SrAg2AlS4 (space group I222) | r²SCAN | cell volume V (Z = 2): 347.0 Å³
monoclinic barium lanthanum bromide (BaLaBr5) (space group C2/c, no. 15) | r²SCAN+rVV10 | unit-cell volume: 887.6 Å³ | number of atoms in the cell: 28 | volume per atom: 31.70 Å³